Calculations on Rb2UIBr5 (space group Cm) with r2SCAN+U yield a magnitude of the U spin magnetic moment with spin-orbit coupling of 1.85 μB and a total spin magnetic moment with spin-orbit coupling of 1.90 μB per formula unit.

With an estimate of Ce³⁺'s light (r2SCAN+U ΔSCF and a learned potential's force constants, scaled to measurement), we obtain for LiGd2SiB3O10 (space group P-1) an estimated Eem (Ce³⁺, 5d→4f) of 3.24 eV.